Simulation summary

- Zn3CuTi12 (P4/mmm, #123): r2SCAN unit cell volume 255.8 Å³, number of formula units Z 1, volume per atom 15.99 Å³
- Cu3Pt2Mo3 (P-4m2, #115): r²SCAN+SOC unit cell volume (Z = 1) 112.6 Å³